DFT results

PET-OMat-S (machine-learned potential) run on Ca₃TaN₃ (space group Cmcm) (remark: without LO-TO splitting) finished: highest optical phonon frequency at Γ = 779 cm-1
r²SCAN run on K₂In₃ (space group I4/mmm) finished: convex hull distance ΔE_hull = 1 meV atom⁻¹, E_coh per atom = 2.05 eV per atom, volumetric mass density = 3.92 g cm⁻³